First-principles data

With PBEsol+DMFT, we obtain for a two-dimensional crystal of FeNiSe4 (C2/m, No. 12) (1 monolayer) a γel of 68.40 mJ/(mol K²).
With PBEsol+DMFT, we obtain for MoAu (Cmme, No. 67) a γel of 3.448 mJ/(mol K²).
With PBEsol+DMFT, we obtain for CaLaTi2O6 (R32, No. 155) a γel of 12.39 mJ/(mol K²).
Experiment gives unstrained CoSi (B20, P213) a Sommerfeld coefficient of 1.1 mJ/(mol K²). Calculations on CsCl-type CoSi (Pm-3m) (+1% uniaxial strain along [001], other dimensions held) with PBEsol+DMFT yield a γel of 6.736 mJ/(mol K²).
Calculations on FeInPb (Ima2, No. 46) with PBEsol+DMFT yield a γel of 46.95 mJ/(mol K²).
With PBEsol+DMFT, we obtain for HfTiCu3 (P4mm, No. 99) a γel of 9.170 mJ/(mol K²).
Calculations on Ta2Co12AlGa (I4/mmm, No. 139) with PBEsol+DMFT yield a γel of 119.95 mJ/(mol K²).
With PBEsol+DMFT, we obtain for Ti3S4Te2 (P-3m1) (-2.25% biaxial strain in the (0001) plane) a γel of 8.919 mJ/(mol K²).